PBEsol run on SnZrHfBa3O9 in P3m1 finished: mean electron mass = 0.78 electron masses
r2SCAN run on Ca2PaP3 in C2/m finished: calculated least direct gap = 1.32 eV, calculated band gap with spin-orbit coupling = 1.18 eV
r2SCAN+rVV10 run on Na6Zn4O6(O2) in P-1 finished: shear modulus = 29 GPa, Young's modulus = 75 GPa
r2SCAN+rVV10 run on XeNO3F (xenon fluoride nitrate) in P21/c finished: shear modulus = 8.4 GPa, Young's modulus = 21.4 GPa, Poisson ratio = 0.28, density = 3.74 g/cm³, hydrostatic bulk modulus = 16.1 GPa, universal anisotropy index = 0.31
r2SCAN run on SrTaO2N (strontium tantalum oxynitride) in Cc (remark: signs depend on the cell's orientation) finished: electrons' part of the Pockels coefficient (r33) = 1.20 pm/V, electrons' part of the Pockels coefficient (r11) = -0.36 pm/V, electrons' part of the Pockels coefficient (r31) = -0.61 pm/V, electrons' part of the Pockels coefficient (r51) = 0.89 pm/V, electrons' part of the Pockels coefficient (r13) = 0.95 pm/V, electrons' part of the Pockels coefficient (r21) = -0.30 pm/V
HSE06 run on HoP5 in P21/m (remark: 4f levels left out) finished: calculated band gap = 0.67 eV
r2SCAN run on Au2SrNaSb2 in P-3m1 finished: density = 7.43 g/cm³, energy above competing phases = 34 meV/atom, cohesive energy = 3.16 eV/atom, states at Fermi level = 0.43 per eV per atom
r2SCAN run on BaPd8As4 in I4/m finished: volume = 18.7 Å³ per atom